Computed values

Formula & Symmetry & Case & Theory & Remark & Highest Γ-point phonon frequency [cm-1] \\
\hline
GeSi5 & #164 & -2% strain applied along the [0001] axis & Tersoff (force field) & without LO-TO splitting & 543 \\
Al5As4Sb & I-4m2 & +0.5% uniaxial strain along [001] & PBEsol & without LO-TO splitting & 374 \\
CuPd2Zn & #225 & biaxially strained by -0.8% in the (110) plane & CHGNet 0.3.0 (machine-learned potential) & without LO-TO splitting & 157 \\
TiHf2Te6 & #164 & biaxially strained by +1% in the (0001) plane & rVV10 & without LO-TO splitting & 226 \\
InTi2C & R3m & on the lattice of MgTi2C & PBEsol & without LO-TO splitting & 649 \\
AgFrS & #63 & - & PET-MAD-S 1.6+D3(BJ) (machine-learned potential) & without LO-TO splitting & 337 \\
V2ZrC2 & #166 & in the unit cell of TaV2C2 & PBEsol & without LO-TO splitting & 657 \\
B2 CoHf & #221 & - & r2SCAN & without LO-TO splitting & 181 \\
rhombohedral LAO & #167 & +2.4% strain applied along the [1-100] axis & PBEsol & without LO-TO splitting & 736 \\
ordered Sn0.875Ge0.125 & #8 & under an applied pressure of 2 GPa & PBEsol & without LO-TO splitting & 219 \\
AgCu & #191 & in the unit cell of CuIn & PET-OMat-S (machine-learned potential) & without LO-TO splitting & 176 \\
Ga2AsSb & Cm & +3% uniaxial strain along [100] & PBEsol & without LO-TO splitting & 244 \\